First-principles data

Formula	Symmetry	Functional	Electron polaron level depth (E_CBM − ε_pol) [eV]	Electron self-trapping energy [eV]	Depth of the small electron polaron state localised on vanadium [eV]
rhombohedral VNa3O3S	R3c, no. 161	r²SCAN	1.58	0.69	1.58